formula, space group, system, theory, result
tetragonal Mo₅Si₃, -, "Ge on the Si site (Ge_Si) (next to 8 Mo and 2 Si), sublattice concentration 1/18", r²SCAN-L, electronic density of states near the Fermi level (within about 0.4 eV) 0.660 states/eV per atom
monoclinic Ag₃Zn₂, "C2/m, no. 12", -, SG4, electronic density of states near the Fermi level (within about 0.4 eV) 0.254 states/eV per atom
tetragonal Zr₄PdAu, "P4/mmm, no. 123", -, r2SCAN, electronic density of states near the Fermi level (within about 0.4 eV) 0.593 states/eV per atom; G_VRH 48.69 GPa; isotropic Young's modulus in the Voigt–Reuss–Hill (VRH) scheme 129.7 GPa; stiffness matrix element C11 206.3 GPa; stiffness matrix element C12 75.55 GPa; stiffness matrix element C13 112.5 GPa
monoclinic Sb₂AsTe, "P2/m, no. 10", "P2/m ordering, 67% unlike pairs", mTASK, electronic density of states near the Fermi level (within about 0.4 eV) 0.476 states/eV per atom
Cu2SnTe3, Cc, -1% uniaxial strain along [001], PBEsol, electronic density of states near the Fermi level (within about 0.4 eV) 0.253 states/eV per atom; ΔE vs. the undeformed cell 0.571 meV atom⁻¹; uniaxial stress σ (positive in tension) -0.568 GPa
Cu2NBr, P-6m2, -, AM05, electronic density of states near the Fermi level (within about 0.4 eV) 0.362 states/eV per atom
cubic AuSnSb, "F-43m, no. 216", "neutral Sn-on-Au antisite defect (Sn_Au), 24-atom supercell", PBEsol, electronic density of states near the Fermi level (within about 0.4 eV) 0.359 states/eV per atom
tetragonal perovskite SrMoO₃, -, -, WC, electronic density of states near the Fermi level (within about 0.4 eV) 0.372 states/eV per atom